PdAg8 (I4/mmm) / PBEsol / cell volume 294.8 Å³ / number of formula units Z 2
Co3ZnC (Pm-3m, #221) / PBEsol / volume of the unit cell (Z = 1) 50.07 Å³ / volume per atom 10.01 Å³
Li5AgCl6 (C2/m, #12) / PET-MAD-S 1.6 (machine-learned potential) / unit cell volume 427.8 Å³ / number of atoms in the cell 24
PtPdHgIn (Pmmm, #47) / PBEsol / conventional cell volume (4 atoms) 68.75 Å³
LiNiCr(BO3)2 (R3, #146) / r2SCAN+U / unit cell volume (hexagonal axes) 284.8 Å³ / number of formula units Z 3 / volume per atom 8.630 Å³
KLiPbO2 (Cm, #8) / HSE06+D3 / unit-cell volume (10 atoms) 164.0 Å³
SrHfO3 (Cmcm) / MACE-MPA-0 (machine-learned potential) / unit-cell volume (Z = 8) 557.1 Å³
VFe (Cmmm, #65) / PET-OMat-S (machine-learned potential) / cell volume V 48.03 Å³ / number of formula units Z 2
BaGa2Al2 (Imm2, #44) / MACE-MPA-0 (machine-learned potential) / volume of the conventional unit cell 233.9 Å³ / number of atoms in the cell 10
ZrNb2B6 (P6/mmm) / r2SCAN / unit cell volume 86.04 Å³ / number of formula units Z 1
Te8S (C2) / r2SCAN / unit-cell volume (18 atoms) 638.1 Å³ / volume per atom 35.45 Å³
MgSn(OH)6 (R3, #146) / r2SCAN+rVV10 / conventional cell volume (hexagonal axes, Z = 3) 346.5 Å³ / volume per atom 8.250 Å³
Ca4As2Se (Fd-3m, #227) / r2SCAN+rVV10 / cell volume V (Z = 8) 1815 Å³ / volume per atom 32.41 Å³
Hg2SeTe (P3m1) / Stillinger-Weber (force field) / volume of the conventional unit cell (4 atoms) 123.3 Å³
TiMo2Ga9 (Fmmm, #69) / HSEsol / volume of the conventional unit cell (48 atoms) 702.6 Å³
Pb3HfZr2S9 (Cmmm, #65) / PET-MAD-S 1.6 (machine-learned potential) / volume of the conventional unit cell (Z = 2) 756.6 Å³